First-principles data

CaMnF₆ (R-3), start: r²SCAN / G0W0@r2SCAN / band gap by G0W0 from r2SCAN 6.94 eV / least direct gap within one spin by G0W0 from r2SCAN 6.94 eV / splitting of the conduction edge between the spins by G0W0 from r2SCAN 0.06 eV / splitting of the valence edge between the spins by G0W0 from r2SCAN 1.12 eV